1. Au(100)/LaZn₅(10-10) interface: r²SCAN+rVV10 work per unit area to separate the interface into two free surfaces 2.96 J/m2, minimum interfacial distance 2.48 Å, contact potential difference V_CPD 1.11 eV
2. Rb4OI2 (I4/mmm): r²SCAN+rVV10 E_hull 0.0 meV atom⁻¹, cohesive energy (E_coh) 2.79 eV per atom, ρ 3.73 g/cm³, formation enthalpy with spin-orbit coupling -1.489 eV per atom
3. Sr₃MgSn₃ (C2/m): DFT (r2SCAN) E_f -0.71 eV per atom
4. Ge2As2Se (Cmc21): r²SCAN+rVV10 K0 38 GPa
5. C2/m Ga2O3(100) on P63mc InN(11-20): r²SCAN+rVV10 work per unit area to separate the interface into two free surfaces 0.89 J/m2, minimum interfacial distance 2.05 Å, interface dipole Δ 0.33 eV
6. MnNb₄O₁₂ (P1), T = 600 K: r²SCAN+U frequency below which phonons contribute 50% of κL in 100 nm grains 68 cm⁻¹, frequency below which phonons contribute 90% of κL in 100 nm grains 186 cm⁻¹
7. Y₃RhPd₂Sn₃(10-10) surface (P-62m), thickness t = 13.0 Å: PET-OMat-S (machine-learned potential) surface energy per unit area 1.13 J/m2
8. Mg8ZnN6 (P63/mcm): DFT (r2SCAN) (remark: has imaginary modes) ε_inf 5.18, lattice contribution to the static dielectric constant 8.37, refractive index n 2.28, birefringence δ 0.101, sub-bandgap reflectance 0.152, optical polarizability 25.8 Å³ per formula unit
9. C₄H₁₆B₅NO₁₁ (P1), under biaxial strain of -1.5% in the (001) plane: r²SCAN+D3(BJ) elastic strain energy 0.319 meV atom⁻¹, average in-plane normal stress (+ tensile, − compressive) -0.450 GPa
10. InAlSi₂Se₄S₂ (I4/mcm), H interstitial (Hᵢ): the study of a defect (r²SCAN+rVV10, against HSE06's band edges, with one trapped carrier's self-interaction removed) ΔEf of the defect at midgap under optimal growth conditions for its formation 1.70 eV
11. Hg₃UTe₂Br₆ (C2/m): r²SCAN+U centre of gravity of the occupied Te 5s states with respect to the top of the valence band -10.88 eV, Te 5p orbital occupancy per atom 4.4, centre of gravity of the occupied Te 5p states with respect to the top of the valence band -2.06 eV, Br 4p orbital occupancy per atom 5.4, centre of gravity of the occupied Br 4p states with respect to the top of the valence band -1.93 eV
12. BaMoO₄(001)/GaAs(100) interface: r²SCAN+rVV10 work per unit area to separate the interface into two free surfaces 0.757 J/m2, minimum interfacial distance 2.11 Å, interface dipole Δ -1.49 eV
13. FeIr (C2/m): DFT (r2SCAN) largest magnetic moment from the spin density integrated over an atomic sphere 3.12 Bohr magnetons
14. MoBr₃ (Pmmn): DFT (PBE) (remark: in its own antiferromagnetic order) net spin moment 0.00 μB per atom
15. Mo₃Te₄ (R-3), inner-shell 3d5/2 electrons of Mo atoms: hybrid DFT (HSE06) binding energy with respect to EF 226.22 eV
16. Al3In3N3P2As (P1), on the lattice of Al3Ga3N3P2As: DFT (r2SCAN) (remark: doubtful: the result may have an error that comes from the set-up or the analysis) mean radius of the first coordination shell around the indium site 2.202 Å
17. YBi(PO₄)₂ (I-4m2), electron carriers: HSE06 + spin-orbit coupling absolute Seebeck coefficient S(T = 900 K) at doping level N = 1e+18 cm⁻³ -769 μV K⁻¹, absolute Seebeck coefficient S(T = 900 K) at doping level N = 1e+19 cm⁻³ -571 μV K⁻¹, absolute Seebeck coefficient S(T = 900 K) at doping level N = 1e+20 cm⁻³ -373 μV K⁻¹, absolute Seebeck coefficient S(T = 900 K) at doping level N = 1e+21 cm⁻³ -183 μV K⁻¹
18. ordered Hf₀.₅Ti₀.₅O₂ (P2₁2₁2), Ar interstitial (Arᵢ): r²SCAN, against HSE06's band edges donor ionization energy ΔED from the conduction band edge 1.52 eV, deepest defect energy level (above the VBM or below the CBM, whichever is closer) 1.52 eV
19. RbBaRhH₆ (F-43m): DFT (r2SCAN) n-type DOS effective mass 1.9 m_0, effective density of states at the conduction band edge at room temperature 6.4e+19 cm^-3, energy separation to the next conduction band 1.80 eV, effective mass (holes) 24 m_0, hole DOS effective mass 35 m_0, hole effective density of states (Nv) at room temperature 5.3e+21 cm^-3
20. YRhGa₄ (Pmma): DFT (r2SCAN) bare intraband plasma frequency ħω_p 3.02 eV, smallest eigenvalue of the unscreened plasma frequency tensor 2.83 eV, energy of the lowest-lying plasmon 14.64 eV, solar absorptance αs (opaque) 42 %, visible light transmission (VLT) through a 10 nm film 14 %, hyperbolic spectral bandwidth Δ(ħω) 0.00 eV
21. CsNa₂CuCl₄ (Cmcm): r²SCAN+rVV10 hole mass along the a-axis 2.4 m_0
22. TiPt₂Se₃Te₃ (P31m): PBEsol+DMFT highest long-lived on-site d-electron moment in the paramagnetic (PM) phase 0.065 Bohr magnetons, max. instantaneous d moment 1.496 Bohr magnetons
23. CaCu₉In₂ (R-3m): DFT (r2SCAN) L* 86, redness (a*) 1, CIELAB b* 5, chroma (C*ab) 5
24. sarcopside-type Co₃(PO₄)₂: r²SCAN+U hole effective mass mh* at 14° from the (001) normal 5.2 m_0, hole effective mass along b 9.4 m_0, hole effective mass mh* at 14° from [100] 12 m_0